Q: What does r2SCAN+rVV10 give for monoclinic RhNiSb6 (C2/m, no. 12)?
A: The field gradient Vzz (Ni) is -1.77 ×10²¹ V/m², the field gradient's asymmetry (Ni) is 0.47, the quadrupole coupling size (Ni) is 6.94 MHz, the highest NQR line (Ni) is 3.60 MHz, the field gradient Vzz (Rh) is -2.40 ×10²¹ V/m² and the field gradient's asymmetry (Rh) is 0.24.

Task: estimate the r2SCAN meta-GGA result for monoclinic Pd4MgSb (C2/m, no. 12).
Answer: field gradient Vzz (Mg) 0.95 ×10²¹ V/m², field gradient's asymmetry (Mg) 0.53, quadrupole coupling size (Mg) 4.55 MHz, highest NQR line (Mg) 1.30 MHz, field gradient Vzz (Sb) -4.00 ×10²¹ V/m² and field gradient's asymmetry (Sb) 0.19

Task: estimate the r2SCAN meta-GGA result for tetragonal Al4CoSc2Si2 (I4/mmm, no. 139).
Answer: field gradient Vzz (Sc) -0.41 ×10²¹ V/m², field gradient's asymmetry (Sc) 0.00, quadrupole coupling size (Sc) 2.16 MHz, highest NQR line (Sc) 0.462 MHz, field gradient Vzz (Co) 3.04 ×10²¹ V/m² and field gradient's asymmetry (Co) 0.00

Task: estimate the r2SCAN+U result for SrV3(BO3)4 (P1).
Answer: field gradient Vzz (Sr) -3.82 ×10²¹ V/m², field gradient's asymmetry (Sr) 0.36, quadrupole coupling size (Sr) 28.2 MHz and highest NQR line (Sr) 4.64 MHz

Task: estimate the r2SCAN meta-GGA result for monoclinic Ag2CaGeF8 (P2/m, no. 10).
Answer: field gradient Vzz (Ge) -3.66 ×10²¹ V/m², field gradient's asymmetry (Ge) 0.84, quadrupole coupling size (Ge) 17.3 MHz and highest NQR line (Ge) 2.72 MHz

Q: What does r2SCAN meta-GGA give for orthorhombic MoV2Nb3 (Cmmm, no. 65)?
A: The field gradient Vzz (Mo) is 1.64 ×10²¹ V/m², the field gradient's asymmetry (Mo) is 0.61, the quadrupole coupling size (Mo) is 0.871 MHz and the highest NQR line (Mo) is 0.246 MHz.

Task: estimate the r2SCAN meta-GGA result for ScGaTeO6 (P-31c).
Answer: field gradient Vzz (Sc) -0.56 ×10²¹ V/m², field gradient's asymmetry (Sc) 0.00, quadrupole coupling size (Sc) 2.98 MHz, highest NQR line (Sc) 0.638 MHz, field gradient Vzz (Ga) 2.11 ×10²¹ V/m² and field gradient's asymmetry (Ga) 0.00

Task: estimate the r2SCAN meta-GGA result for monoclinic Al9KO14 (P2_1/c, no. 14).
Answer: field gradient Vzz (K) 2.27 ×10²¹ V/m², field gradient's asymmetry (K) 0.55, quadrupole coupling size (K) 3.31 MHz and highest NQR line (K) 1.73 MHz